Computed values

TbOCl [P4/nmm], holes by HSE06 => Seebeck coefficient at 900 K and a carrier concentration of 1e+18 cm⁻³ 850 μV K⁻¹, Seebeck coefficient at 900 K and a carrier concentration of 1e+19 cm⁻³ 651 μV K⁻¹, Seebeck coefficient at 900 K and a carrier concentration of 1e+20 cm⁻³ 453 μV K⁻¹, Seebeck coefficient at 900 K and a carrier concentration of 1e+21 cm⁻³ 260 μV K⁻¹
orthorhombic GeSe, electron transport by HSE06 + SOC => Seebeck coefficient at 900 K and a carrier concentration of 1e+18 cm⁻³ -686 μV K⁻¹, Seebeck coefficient at 900 K and a carrier concentration of 1e+19 cm⁻³ -490 μV K⁻¹, Seebeck coefficient at 900 K and a carrier concentration of 1e+20 cm⁻³ -295 μV K⁻¹, Seebeck coefficient at 900 K and a carrier concentration of 1e+21 cm⁻³ -119 μV K⁻¹
GaInBa2S5 [Cmc2_1], electron transport by r²SCAN + SOC => Seebeck coefficient at 900 K and a carrier concentration of 1e+18 cm⁻³ -629 μV K⁻¹, Seebeck coefficient at 900 K and a carrier concentration of 1e+19 cm⁻³ -431 μV K⁻¹, Seebeck coefficient at 900 K and a carrier concentration of 1e+20 cm⁻³ -235 μV K⁻¹, Seebeck coefficient at 900 K and a carrier concentration of 1e+21 cm⁻³ -67 μV K⁻¹
Ta2Ca2O7 [Cmc2_1], hole-type charge carriers by HSE06 + SOC => Seebeck coefficient at 900 K and a carrier concentration of 1e+18 cm⁻³ 808 μV K⁻¹, Seebeck coefficient at 900 K and a carrier concentration of 1e+19 cm⁻³ 610 μV K⁻¹, Seebeck coefficient at 900 K and a carrier concentration of 1e+20 cm⁻³ 412 μV K⁻¹, Seebeck coefficient at 900 K and a carrier concentration of 1e+21 cm⁻³ 218 μV K⁻¹
Bi2GeO5 [Cmc21], electrons by HSE06 + SOC => Seebeck coefficient at 900 K and a carrier concentration of 1e+18 cm⁻³ -592 μV K⁻¹, Seebeck coefficient at 900 K and a carrier concentration of 1e+19 cm⁻³ -394 μV K⁻¹, Seebeck coefficient at 900 K and a carrier concentration of 1e+20 cm⁻³ -204 μV K⁻¹, Seebeck coefficient at 900 K and a carrier concentration of 1e+21 cm⁻³ -45 μV K⁻¹
Ta2ZnO6 [Pbcn], electron transport by r²SCAN + SOC => Seebeck coefficient at 900 K and a carrier concentration of 1e+18 cm⁻³ -745 μV K⁻¹, Seebeck coefficient at 900 K and a carrier concentration of 1e+19 cm⁻³ -546 μV K⁻¹, Seebeck coefficient at 900 K and a carrier concentration of 1e+20 cm⁻³ -349 μV K⁻¹, Seebeck coefficient at 900 K and a carrier concentration of 1e+21 cm⁻³ -162 μV K⁻¹
TiCa2O4 [Pnma], electron transport by HSE06 + SOC => Seebeck coefficient at 900 K and a carrier concentration of 1e+18 cm⁻³ -627 μV K⁻¹, Seebeck coefficient at 900 K and a carrier concentration of 1e+19 cm⁻³ -429 μV K⁻¹, Seebeck coefficient at 900 K and a carrier concentration of 1e+20 cm⁻³ -237 μV K⁻¹, Seebeck coefficient at 900 K and a carrier concentration of 1e+21 cm⁻³ -81 μV K⁻¹
WLu6O12 [R-3], electron transport by HSE06 + SOC (remark: The electrons are so heavy that they may hop rather than move in bands, which the calculation assumes) => Seebeck coefficient at 900 K and a carrier concentration of 1e+18 cm⁻³ -788 μV K⁻¹, Seebeck coefficient at 900 K and a carrier concentration of 1e+19 cm⁻³ -589 μV K⁻¹, Seebeck coefficient at 900 K and a carrier concentration of 1e+20 cm⁻³ -391 μV K⁻¹, Seebeck coefficient at 900 K and a carrier concentration of 1e+21 cm⁻³ -188 μV K⁻¹
AgMgAlF6 [P-31c], holes by HSE06 + SOC (remark: The holes are so heavy that they may hop rather than move in bands, which the calculation assumes) => Seebeck coefficient at 900 K and a carrier concentration of 1e+18 cm⁻³ 873 μV K⁻¹, Seebeck coefficient at 900 K and a carrier concentration of 1e+19 cm⁻³ 674 μV K⁻¹, Seebeck coefficient at 900 K and a carrier concentration of 1e+20 cm⁻³ 476 μV K⁻¹, Seebeck coefficient at 900 K and a carrier concentration of 1e+21 cm⁻³ 276 μV K⁻¹
HgSnS [Cmcm], electrons by HSE06 + SOC => Seebeck coefficient at 900 K and a carrier concentration of 1e+18 cm⁻³ -16 μV K⁻¹, Seebeck coefficient at 900 K and a carrier concentration of 1e+19 cm⁻³ -17 μV K⁻¹, Seebeck coefficient at 900 K and a carrier concentration of 1e+20 cm⁻³ -26 μV K⁻¹, Seebeck coefficient at 900 K and a carrier concentration of 1e+21 cm⁻³ -38 μV K⁻¹
Ba3PdAl10O20 [C2/m], electrons by HSE06 + SOC (remark: The electrons are so heavy that they may hop rather than move in bands, which the calculation assumes) => Seebeck coefficient at 900 K and a carrier concentration of 1e+18 cm⁻³ -793 μV K⁻¹, Seebeck coefficient at 900 K and a carrier concentration of 1e+19 cm⁻³ -594 μV K⁻¹, Seebeck coefficient at 900 K and a carrier concentration of 1e+20 cm⁻³ -396 μV K⁻¹, Seebeck coefficient at 900 K and a carrier concentration of 1e+21 cm⁻³ -201 μV K⁻¹
TaBaF7 [P2_1/m], electron transport by r²SCAN + SOC (remark: The electrons are so heavy that they may hop rather than move in bands, which the calculation assumes) => Seebeck coefficient at 900 K and a carrier concentration of 1e+18 cm⁻³ -845 μV K⁻¹, Seebeck coefficient at 900 K and a carrier concentration of 1e+19 cm⁻³ -647 μV K⁻¹, Seebeck coefficient at 900 K and a carrier concentration of 1e+20 cm⁻³ -448 μV K⁻¹, Seebeck coefficient at 900 K and a carrier concentration of 1e+21 cm⁻³ -248 μV K⁻¹
erniggliite (SnTl2As2S6), electron transport by HSE06 + SOC => Seebeck coefficient at 900 K and a carrier concentration of 1e+18 cm⁻³ -522 μV K⁻¹, Seebeck coefficient at 900 K and a carrier concentration of 1e+19 cm⁻³ -326 μV K⁻¹, Seebeck coefficient at 900 K and a carrier concentration of 1e+20 cm⁻³ -157 μV K⁻¹, Seebeck coefficient at 900 K and a carrier concentration of 1e+21 cm⁻³ -56 μV K⁻¹
BaAl2GeS6 [P1], electrons by HSE06 + SOC => Seebeck coefficient at 900 K and a carrier concentration of 1e+18 cm⁻³ -752 μV K⁻¹, Seebeck coefficient at 900 K and a carrier concentration of 1e+19 cm⁻³ -554 μV K⁻¹, Seebeck coefficient at 900 K and a carrier concentration of 1e+20 cm⁻³ -356 μV K⁻¹, Seebeck coefficient at 900 K and a carrier concentration of 1e+21 cm⁻³ -164 μV K⁻¹
gamma-Zn3P2O8, hole-type charge carriers by r²SCAN + SOC => Seebeck coefficient at 900 K and a carrier concentration of 1e+18 cm⁻³ 793 μV K⁻¹, Seebeck coefficient at 900 K and a carrier concentration of 1e+19 cm⁻³ 595 μV K⁻¹, Seebeck coefficient at 900 K and a carrier concentration of 1e+20 cm⁻³ 397 μV K⁻¹, Seebeck coefficient at 900 K and a carrier concentration of 1e+21 cm⁻³ 204 μV K⁻¹
WZrBaO6 [P-31c], hole-type charge carriers by HSE06 + SOC => Seebeck coefficient at 900 K and a carrier concentration of 1e+18 cm⁻³ 737 μV K⁻¹, Seebeck coefficient at 900 K and a carrier concentration of 1e+19 cm⁻³ 539 μV K⁻¹, Seebeck coefficient at 900 K and a carrier concentration of 1e+20 cm⁻³ 344 μV K⁻¹, Seebeck coefficient at 900 K and a carrier concentration of 1e+21 cm⁻³ 170 μV K⁻¹